Simulation summary

trigonal SSe3TaW [P3m1] by r2SCAN+rVV10 => cell volume 124.7 Å³, number of formula units Z 1
rhombohedral Ga2N4W [R-3] by DFT (r2SCAN) => cell volume (hexagonal axes, 126 atoms) 1727 Å³
Ca2Pd4AgSn3 [P-4m2] by DFT (r2SCAN) => cell volume (Z = 1) 217.3 Å³, volume per atom 21.73 Å³
orthorhombic Si2Ta [Fddd] by DFT (r2SCAN) => cell volume (24 atoms) 349.4 Å³, volume per atom 14.56 Å³
monoclinic BaPdSSe [P2_1/m] by AM05 => cell volume (Z = 2) 212.5 Å³
ScAl2N3 [P3m1] by AM05 => cell volume (Z = 1) 70.65 Å³
orthorhombic CMo2Nb [Cmcm] by hybrid DFT (HSE06) => cell volume (Z = 4) 208.9 Å³
tetragonal AgFeGa2Ir4 [P4/mmm] by MACE-MPA-0 (machine-learned potential) (remark: doubtful: it relaxed to a cell whose proportions differ from the given one's by over 8%) => cell volume 117.0 Å³, number of atoms in the cell 8, volume per atom 14.63 Å³
trigonal Ni2PtRu6 [P-3m1] by DFT-PBEsol => cell volume (Z = 1) 117.5 Å³
orthorhombic O8Si3Sn [Immm] by rigid-ion Morse (force field) => cell volume 222.0 Å³, number of formula units Z 2, volume per atom 9.250 Å³
In2BiSbO8 [Immm] by DFT-PBEsol => cell volume (24 atoms) 309.3 Å³, volume per atom 12.89 Å³
Sn2NbTe6 [C2/m] by rVV10 => cell volume 576.4 Å³, number of atoms in the cell 18